Simulation summary

Formula & Space group & Case & Method & Remark & Result \\
\hline
neodymium antimonide Nd$_4$Sb$_3$ & #220 & - & r2SCAN+rVV10 & - & unscreened Drude plasma frequency ħω_p 2.29 eV; lowest volume plasmon energy E$_p$ 14.44 eV; fraction of incident sunlight absorbed by an opaque specimen 55 %; VLT (10 nm film) 43 %; average interband ε₂ between 800 and 2500 nm 19 \\
FeCo2Pd6 & C2/m & - & r2SCAN & - & formation energy -0.05 eV per atom \\
tantalum molybdenum oxide Ta$_2$MoO$_6$ & #12 & - & r2SCAN & - & energy above the convex hull 180 meV/atom; cohesive energy (E$_{coh}$) 6.86 eV per atom; ρ$_{calc}$ 8.72 g/cm3; formation energy per atom including spin-orbit coupling -2.571 eV per atom \\
silver niobium selenide Ag$_3$NbSe$_4$ & #215 & - & r2SCAN+rVV10 and r2SCAN & - & Fröhlich polaron constant α of conduction electrons 0.312; electron polaron binding energy 7.6 meV; polaron mass for electrons 1.3 mₑ; Fröhlich α (holes) 0.239; E$_b$ (hole polaron) 5.8 meV; effective mass of the hole polaron 0.73 mₑ \\
Li-Y-Au-In compound LiYAuIn & #216 & - & vdW-DF & - & lowest zone-center optical phonon frequency (negative if imaginary) 104.2 cm-1 \\
Zr-V-Pt compound Zr$_2$V$_3$Pt & #194 & (10$\bar{1}$0) surface, 13.2 Å thin film & PBEsol & - & E$_{surf}$ 2.56 J/m² \\
TiMo5AlAg & Pmm2 & - & LDA & - & DOS within ~0.2 eV of E$_F$ 0.955 states/eV per atom \\
CuMnVS4 & Imma & - & r2SCAN & - & (ρλ)_max (worst transport axis) 72.4 ×10⁻¹⁶ Ω m²; spin polarization of the current 100 % \\
Ba2SrO3 & C2/m & C2 order & SevenNet-0 (machine-learned potential) & - & formation energy -2.61 eV per atom \\
TiNb4C4 & I4/m & - & r2SCAN & - & computed E$_{gap}$ 0.00 eV \\
thallium vanadium oxide TlV$_4$O$_8$ & #8 & - & r2SCAN+U shifted to the HSE06 gap & - & static refractive index n(0) 2.77; ε$_∞$ 7.69; index of refraction at 589 nm 2.37; static electronic birefringence 0.293; double refraction for 589 nm light 0.267; direct optical absorption onset E$_{onset}$ at 1 μm⁻¹ 1.46 eV \\
KInB2N2 & P-3m1 & - & r2SCAN & - & volume 21.7 Å³ per atom \\
Na2 O8 P1 W1 Yb1 & #73 & - & r2SCAN & - & formation energy -2.66 eV per atom \\
Ti-Cu compound Ti$_2$Cu$_3$ & #129 & - & r2SCAN & - & electronic density of states at the Fermi level N(E$_F$) 0.30 per eV per atom \\
Mo3 S6 Se2 W1 & #187 & - & r2SCAN+rVV10 & - & per-atom electron population of the occupied W(5d) states 5.0; band center ε_5d − E$_{VBM}$ of occupied W states -2.96 eV; per-atom electron population of the occupied Mo(4d) states 5.1; band center ε_4d − E$_{VBM}$ of occupied Mo states -3.79 eV; per-atom electron population of the occupied Se(4p) states 4.2; band center ε_4p − E$_{VBM}$ of occupied Se states -3.50 eV \\
cesium rubidium neptunium chloride CsRb$_2$NpCl$_8$ & #10 & - & r2SCAN+rVV10 & - & shortest Np–Cl distance 2.57 Å; shortest Cl–Cl bond length 2.97 Å; shortest Rb–Cl distance 3.19 Å; shortest Cs–Cl distance 3.41 Å \\
La3YSc4Sb4 & I4mm & +5.4% shear strain between [001] and [100] & r2SCAN & - & lowest zone-center optical phonon frequency (negative if imaginary) 74.10 cm-1 \\
rubidium sodium platinum carbide RbNaPtC$_2$ & #156 & - & PBEsol & - & bulk modulus B 45 GPa \\
Zr-Zn compound Zr$_5$Zn & #123 & - & HISS & - & lowest zone-center optical phonon frequency (negative if imaginary) 83.65 cm-1 \\
CrFe2Ni6 & Fmmm & - & r2SCAN & metallic, and in good metals electrons carry most of the heat & Pugh's ratio B/G 2.04; longitudinal elastic wave velocity (v$_l$) 6.03 km s⁻¹; v$_t$ 3.28 km s⁻¹; average elastic wave velocity v$_m$ 3.66 km s⁻¹; Debye temperature (Θ$_D$) 490 K; minimum lattice thermal conductivity 1.4 W m⁻¹ K⁻¹ \\
Pt3Sn2Sb & Cmcm & - & r2SCAN & metallic, and in good metals electrons carry most of the heat & Pugh's ratio B/G 3.16; longitudinal elastic wave velocity (v$_l$) 3.99 km s⁻¹; v$_t$ 1.88 km s⁻¹; average elastic wave velocity v$_m$ 2.12 km s⁻¹; Debye temperature (Θ$_D$) 231 K; minimum lattice thermal conductivity 0.58 W m⁻¹ K⁻¹ \\
Li4RuSbO6 & C2 & - & r2SCAN & - & conduction-band effective mass 33.00 mₑ \\
BiF$_{6}$Fr$_{2}$K & Fm$\bar{3}$m, no. 225 & - & r2SCAN & - & Pugh's ratio B/G 2.09; longitudinal elastic wave velocity (v$_l$) 2.98 km s⁻¹; v$_t$ 1.61 km s⁻¹; average elastic wave velocity v$_m$ 1.80 km s⁻¹; Debye temperature (Θ$_D$) 190 K; minimum lattice thermal conductivity 0.43 W m⁻¹ K⁻¹ \\
potassium lithium selenide KLiSe & #62 & - & optPBE-vdW & - & conduction-band effective mass 0.28 mₑ \\